[r²SCAN] ScCo₂As₂ (space group P4/nmm): Sc 3d partial density of states at the Fermi level per eV per Sc atom = 0.63, Co 3d partial density of states at the Fermi level per eV per Co atom = 0.61, As 4s partial density of states at the Fermi level per eV per As atom = 0.027, As 4p partial density of states at the Fermi level per eV per As atom = 0.20